PET-OMat-S (machine-learned potential) predicts that NiAuCu₃In (space group P3m1) has a cell volume V (6 atoms) of 85.39 Å³. r²SCAN predicts that SrCoO3 (space group P4/mbm) has a cell volume V of 112.9 Å³ and a number of formula units Z of 2. r²SCAN gives AgCdGaTe₃ (space group C222) a cell volume V (Z = 4) of 771.8 Å³ and a volume per atom of 32.16 Å³. MACE-MPA-0 (machine-learned potential) gives AgNiSn₂ (space group P3̄m1) a cell volume V (4 atoms) of 82.48 Å³. PBE+U predicts that ZnCo2O4 (space group Fd-3m) has a cell volume V (56 atoms) of 542.1 Å³ and a volume per atom of 9.680 Å³. GGA-PBEsol gives PbCdS₂ (space group P3m1) a cell volume V of 116.5 Å³, a number of formula units Z of 1 and a volume per atom of 29.12 Å³. HSE gives YCuIn₅ (space group P4/mmm) a cell volume V (7 atoms) of 163.4 Å³ and a volume per atom of 23.35 Å³. r²SCAN predicts that NbV₂O₆ (space group P4₂/mnm) has a cell volume V (18 atoms) of 189.8 Å³. GFN1-xTB (tight binding) predicts that GaAl₃BAs₅ (space group R3m) has a cell volume V (hexagonal axes, 30 atoms) of 612.2 Å³. r²SCAN gives LaAgSb₂ (space group P4/nmm) a cell volume V (Z = 2) of 215.3 Å³. GGA-PBE gives HfTaNi (space group Amm2) a cell volume V (Z = 8) of 408.2 Å³. r²SCAN gives LaAu₂Sb (space group P6₃/mmc) a cell volume V of 194.5 Å³ and a number of atoms in the cell of 8. PW91 gives SiTeS (space group I212121) a cell volume V (Z = 4) of 353.1 Å³. SevenNet-l3i5 (machine-learned potential) predicts that Ta5W3 (space group P4/mmm) has a cell volume V of 138.9 Å³ and a number of atoms in the cell of 8. r2SCAN+D4 gives magnesium aluminate spinel a cell volume V of 524.2 Å³, a number of formula units Z of 8 and a volume per atom of 9.360 Å³. GFN1-xTB (tight binding) predicts that HfV₄C₅ (space group R3̄m) has a cell volume V (hexagonal axes, Z = 3) of 280.3 Å³. PET-OMat-S (machine-learned potential) predicts that Y₃Ga₂Sn₂ (space group C2/m) has a cell volume V (14 atoms) of 350.2 Å³. r²SCAN gives Ca5Ge2Si (space group I4/mcm) a cell volume V of 872.0 Å³ and a number of formula units Z of 4. MACE-MPA-0 (machine-learned potential) gives MnAu14Sn (space group P4/mmm) a cell volume V (Z = 1) of 293.2 Å³. DFT-LDA gives GaAl₃Sb₄ (space group P4̄3m) a cell volume V (8 atoms) of 225.8 Å³. GGA-PBE predicts that W₂CrO₉ (space group Cmmm) has a cell volume V (Z = 2) of 351.0 Å³. r²SCAN predicts that V₄FeGe₃ (space group I4/mcm) has a cell volume V (Z = 4) of 443.2 Å³. HSE predicts that Na₂TiCrSe₄ (space group P2/m) has a cell volume V of 170.8 Å³ and a number of atoms in the cell of 8. DFT-LDA gives NiS (nickel(II) sulfide) (space group Fm3̄m) a cell volume V (Z = 4) of 98.05 Å³. r2SCAN-L gives SbTe₅ (space group P2/m) a cell volume V (6 atoms) of 201.9 Å³. PET-OMat-S (machine-learned potential) gives PbGe₄Se₅ (space group I4/mmm) a cell volume V of 496.0 Å³ and a number of formula units Z of 2. GFN1-xTB (tight binding) predicts that TiMoS₂Se₂ (space group P6̄m2) (remark: doubtful: it relaxed to a cell whose proportions differ from the given one's by over 8%) has a cell volume V of 111.3 Å³ and a number of atoms in the cell of 6. MACE-MPA-0 (machine-learned potential) gives MgCdS₂ (space group I4₁/amd) a cell volume V of 311.5 Å³ and a number of formula units Z of 4. GGA-PBEsol gives Mo₃IrN (space group Pm3̄m) a cell volume V of 66.16 Å³, a number of formula units Z of 1 and a volume per atom of 13.23 Å³. PET-OMat-S (machine-learned potential) predicts that Bi3RuTi2O9 (space group C2/m) has a cell volume V of 389.7 Å³ and a number of atoms in the cell of 30. GGA-PBE gives ZrGeSi₂N₄O₂ (space group P1) a cell volume V (10 atoms) of 143.4 Å³. r²SCAN predicts that ScHfV₂Si₂ (space group I4mm) has a cell volume V of 195.2 Å³ and a number of formula units Z of 2.